First-principles data

At the r2SCAN+D3(BJ) level, monoclinic tantalum oxytriiodide (C2/m) shows a unit cell volume (Z = 4) of 628.0 Å³ and a volume per atom of 31.40 Å³.
According to r2SCAN meta-GGA, orthorhombic lanthanum platinum copper germanide La2PtCuGe4 (Amm2) has a cell volume (16 atoms) of 330.9 Å³ and a volume per atom of 20.68 Å³.
According to PET-MAD-S 1.6+D3(BJ) (machine-learned potential), orthorhombic gallium aluminum phosphide GaAl4P5 (Imm2) has a unit cell volume of 403.6 Å³ and a number of atoms in the cell of 20.
According to r2SCAN+D3(BJ)-ATM, Cs4Cu3Ag (Pmm2) has a cell volume V (8 atoms) of 307.6 Å³.
According to r2SCAN meta-GGA, PtGe3 (P-3m1) has a cell volume (Z = 20) of 1582 Å³.
At the PET-OMAD-S (machine-learned potential) level, cubic Hf-Rh compound HfRh (Pm-3m) shows a volume of the conventional unit cell of 33.76 Å³ and a number of atoms in the cell of 2.
At the DFT (PBE) level, orthorhombic neodymium nickel carbide NdNi2C2 (Fddd) shows a unit cell volume (40 atoms) of 482.4 Å³ and a volume per atom of 12.06 Å³.
According to r2SCAN+D3(BJ), Fr2Se3 (Cmc21) has a volume of the unit cell (Z = 4) of 789.8 Å³ and a volume per atom of 39.49 Å³.